First-principles data

1. tetragonal ZrPd2Si2 [No. 139], neutral vacancy on the Zr sublattice (V_{Zr}), calculated in a cell of 25 atoms: HISS DOS within ~0.4 eV of EF 0.422 states/eV per atom
2. orthorhombic LaNi4Si [No. 65], neutral vacancy on the Si sublattice (V_{Si}), calculated in a cell of 36 atoms: HSE12 DOS within ~0.4 eV of EF 0.319 states/eV per atom
3. trigonal Y3GeTe2 [No. 164], neutral B interstitial (B_{i}), calculated in a cell of 24 atoms: HSE06 DOS within ~0.4 eV of EF 0.314 states/eV per atom
4. rhombohedral Ca4Ag3Ge [No. 166], Bi-on-Ge substitution (Bi_{Ge}), 1-in-4 replacement: MS1 DOS within ~0.4 eV of EF 0.440 states/eV per atom
5. antiperovskite Cr3PtN: HSE06 (remark: not the ground state; doubtful) DOS within ~0.4 eV of EF 0.603 states/eV per atom
6. Sn4Ge7Si [P3m1]: SOGGA DOS within ~0.4 eV of EF 0.173 states/eV per atom
7. Y6Co2Zn [Immm], Ta substituting for Y (13-fold site), 1 in 24: r²SCAN+SOC DOS within ~0.4 eV of EF 0.940 states/eV per atom
8. trigonal SrCaAu2Bi2 [No. 156], (1,1) superlattice: OFR2 DOS within ~0.4 eV of EF 0.130 states/eV per atom
9. Ti3Al2 [R-3m]: MVS DOS within ~0.4 eV of EF 0.567 states/eV per atom, spin polarization near the Fermi level -10.75 %, largest on-site spin moment 0.787 Bohr magnetons
10. tetragonal V2MnIr3 [No. 123]: WC DOS within ~0.4 eV of EF 1.221 states/eV per atom, spin polarization near the Fermi level -23.28 %, largest on-site spin moment 3.324 Bohr magnetons
11. rhombohedral HfZrGe2 [No. 166], neutral vacancy on the Zr sublattice (V_{Zr}), calculated in a cell of 28 atoms: PBEsol DOS within ~0.4 eV of EF 0.371 states/eV per atom
12. monoclinic TiSn2PtTe8 [No. 8]: SCAN+rVV10 DOS within ~0.4 eV of EF 0.417 states/eV per atom
13. W2Ta2S5Te3 [P3m1]: r²SCAN+D3(BJ) DOS within ~0.4 eV of EF 0.425 states/eV per atom
14. tetragonal V3Mo2Pd [No. 123], neutral vacancy on the Pd sublattice (v_{Pd}), calculated in a cell of 24 atoms: HSE06 DOS within ~0.4 eV of EF 0.599 states/eV per atom
15. trigonal IrGe4 [No. 152], biaxial ε∥ = -3%, (0001) plane: r2SCAN DOS within ~0.4 eV of EF 0.225 states/eV per atom, E(ε) − E(0) 25.38 meV per atom, ⟨σ∥⟩ (tension positive) -8.099 GPa
16. tetragonal MgNi4P2 [No. 136], neutral antisite P on the Ni sublattice (P_{Ni}), calculated in a cell of 28 atoms: AM05 DOS within ~0.4 eV of EF 0.525 states/eV per atom
17. TaMo2 [P63/mmc]: PBEsol DOS within ~0.4 eV of EF 0.979 states/eV per atom, Hill-averaged shear modulus GH 57.68 GPa, E_Hill 160.5 GPa, elastic modulus C11 344.6 GPa, elastic modulus C12 194.0 GPa, elastic modulus C13 209.5 GPa
18. Pd2CuSn [Fmmm]: r2SCAN DOS within ~0.4 eV of EF 0.376 states/eV per atom, maximum zone-centre phonon frequency ω_max of the modelled cell 208.4 cm⁻¹
19. trigonal Ti3CAsN [No. 164], P-on-N substitution (P_{N}), 1-in-8 replacement: HSE06 DOS within ~0.4 eV of EF 0.279 states/eV per atom
20. trigonal Ni2Pt [No. 164]: SOGGA11 DOS within ~0.4 eV of EF 1.601 states/eV per atom, spin polarization near the Fermi level -60.97 %, largest on-site spin moment 0.763 Bohr magnetons
21. YCuSi [P-6m2], neutral Cu-on-Y antisite, 36-atom cell: HSE06 DOS within ~0.4 eV of EF 0.435 states/eV per atom
22. trigonal Cs2TcF6 [No. 164], K-on-Cs substitution (K_{Cs}), doped with 16.7% potassium: HSE06 DOS within ~0.4 eV of EF 0.320 states/eV per atom
23. rhombohedral Ti2V3Fe [No. 166]: HSE06 DOS within ~0.4 eV of EF 0.566 states/eV per atom
24. HfCuF6 [R-3]: r2SCAN DOS within ~0.4 eV of EF 0.334 states/eV per atom, spin polarization near the Fermi level -100 %, largest on-site spin moment 0.815 Bohr magnetons